DFT results

Cu1 Mo1 Ti1 (P4/nmm)
functional: r²SCAN+SOC
calculated band gap: 0.00 eV

C4H5N3Se (P-1)
functional: HISS
calculated band gap: 5.05 eV

Cd3 Cu8 Gd1 Ge3 In1 Se12 Te4 (Pm)
functional: HSE06
calculated band gap: 0.97 eV

H7 N2 O4 P1 (P212121)
functional: HSE06
calculated band gap: 7.47 eV

Au3Ag6In2, (001) film, about 10 Å thick (on the ordered crystal's own axes), with Bi for the outermost Ag
functional: PBEsol
calculated band gap: 0.00 eV

Au1 Ba1 Ce1 Se3 (Cmcm)
functional: r²SCAN+rVV10
calculated band gap: 0.83 eV

N1 O5 Ta2 Y1 (Pc)
functional: HSEsol
calculated band gap: 4.30 eV

Pd8HgGe2 (C2/m)
functional: HSE06
calculated band gap: 0.00 eV

Fe1 Mn1 Ni4 Pt4 (P2/m)
functional: HSE06
remark: not the ground state
calculated band gap: 0.00 eV

Ba2IrCoCd4 (Amm2)
functional: LDA
calculated band gap: 0.00 eV

Sr2CaReO6 (P21/c)
functional: HSE06
calculated band gap: 0.98 eV

As1 Os3 P5 (Pmn21)
functional: r²SCAN+rVV10
calculated band gap: 0.87 eV

In1 S4 Sb1 (P2/m)
functional: DD-RSH-CAM with spin-orbit coupling
calculated band gap: 1.39 eV

Ba2 Co1 Cu2 O7 Y1 (Pmmm)
functional: r2SCAN
calculated band gap: 0.00 eV

Ca2GeO4 (I4/mmm), at 16 GPa
functional: mBJ
calculated band gap: 5.97 eV

ZrVB4 (P6/mmm)
functional: HSE06
calculated band gap: 0.00 eV

K4Pa3NpO12 (Im-3m)
functional: HSE06
calculated band gap: 3.21 eV

La2PtGe (Amm2)
functional: HISS
calculated band gap: 0.00 eV

FeOCl-type ZrNBr
functional: HSE06
calculated band gap: 2.88 eV

C1 Cl6 In4 O1 (R3m)
functional: HSE06
calculated band gap: 2.93 eV

Cl12 Fe1 Fr4 Sb1 (P4/mmm)
functional: HSE06
calculated band gap: 1.80 eV

Ag1 Ca3 O4 (Cmmm)
functional: HSE06
calculated band gap: 1.33 eV

Ba1 O4 Sn3 (P-62c)
functional: DD-r²SCANH with spin-orbit coupling
calculated band gap: 3.05 eV

Nd5Ru2O12 (C2/m)
functional: r2SCAN
remark: 4f levels left out
calculated band gap: 1.23 eV

Ge1 N2 O1 Si1 (P1), -0.75% biaxial strain parallel to (001)
functional: LMBJ
calculated band gap: 5.26 eV

Al3 As2 In3 P4 (P3m1), +2% biaxial strain parallel to (0001)
functional: DD-r²SCANH
calculated band gap: 1.86 eV

Ge6 Hf4 Ru7 (Im-3m)
functional: r2SCAN
calculated band gap: 0.00 eV

As2 Ba1 Hf1 O8 (P-3m1)
functional: DD-r²SCANH
calculated band gap: 7.48 eV

K2MgBeP2 (Ibam)
functional: HSE06
calculated band gap: 2.40 eV

Ge1 O4 Si1 (Cmmm)
functional: HSE06
calculated band gap: 5.26 eV

Li2 Nb1 S4 V1 (P-6m2)
functional: HSE06
calculated band gap: 0.50 eV

Cu1 F6 Na1 Ra1 (P312)
functional: HSE06
calculated band gap: 4.22 eV